| Formula | Symmetry | Theory | Remark | Result |
|---|---|---|---|---|
| LiCu2Te2 | Pmma, #51 | DFT (r2SCAN) | - | mass density 5.98 g/cm^3; energy relative to competing phases 20 meV atom⁻¹; DOS at the Fermi level 0.38 per eV per atom |
| YIn2GaN4 | P3m1, #156 | DFT (r2SCAN) | - | mass density 6.074 g/cm^3; ⟨d_NN⟩ 2.097 Å; lattice parameter a 3.517 Å; cell length c 11.34 Å; mean distance between the yttrium site and the 4 closest atoms 2.212 Å |
| cadmium orthosilicate | R-3, #148 | DFT (r2SCAN) | - | mass density 5.29 g/cm^3; energy relative to competing phases 62 meV atom⁻¹; cohesive energy of the solid 4.61 eV atom⁻¹ |
| NaMgAl2SbTe3 | Cm, #8 | r2SCAN+rVV10 | - | mass density 3.88 g/cm^3; energy relative to competing phases 60 meV atom⁻¹; cohesive energy of the solid 3.26 eV atom⁻¹ |
| Ti4Mn2Ge5 | Ibam, #72 | DFT (r2SCAN) | - | mass density 6.64 g/cm^3; energy relative to competing phases 16 meV atom⁻¹; cohesive energy of the solid 4.60 eV atom⁻¹; DOS at the Fermi level 0.50 per eV per atom |
| Na15Co7O(CO3)14 | P-1 | r2SCAN+U | - | mass density 3.16 g/cm^3; energy relative to competing phases 36 meV atom⁻¹ |
| yttrium pyrogermanate | P43212, #96 | DFT (r2SCAN) | - | mass density 5.02 g/cm^3; energy relative to competing phases 8 meV atom⁻¹; cohesive energy of the solid 6.11 eV atom⁻¹ |
| Zr4AlAsN2 | P-6m2, #187 | DFT (r2SCAN) | - | mass density 6.348 g/cm^3; ⟨d_NN⟩ 2.433 Å; lattice parameter a 3.349 Å; cell length c 13.32 Å; mean distance between the zirconium site and the 3 closest atoms 2.296 Å |
| LiCaO | P42/mmc, #131 | DFT (r2SCAN) | - | mass density 2.28 g/cm^3; energy relative to competing phases 406 meV atom⁻¹; cohesive energy of the solid 3.91 eV atom⁻¹; DOS at the Fermi level 0.16 per eV per atom |
| Cs3Hf12N16 | P321 | r2SCAN+rVV10 | - | mass density 10.07 g/cm^3; energy relative to competing phases 17 meV atom⁻¹; cohesive energy of the solid 6.88 eV atom⁻¹; DOS at the Fermi level 0.16 per eV per atom |
| ZrNbAl | Pmmm, #47 | DFT (r2SCAN) | - | mass density 6.24 g/cm^3; energy relative to competing phases 40 meV atom⁻¹; cohesive energy of the solid 5.58 eV atom⁻¹; DOS at the Fermi level 0.92 per eV per atom |
| Sb0.25Te0.4Se0.35 glass | - | r2SCAN+rVV10 | a learned potential made the glass | ρ 5.492 g/cm^3; E-modulus 18.703 GPa; mean coordination 2.443; mean bond distance 2.726 Å; E_form -0.048 eV atom⁻¹ |